Simulation summary

| compound | symmetry | system | method | mean ε_trans [%] |
|---|---|---|---|---|
| HfZrN2O | I4mm | +1.5% uniaxial strain along [110] | DFT-r2SCAN | -0.309 |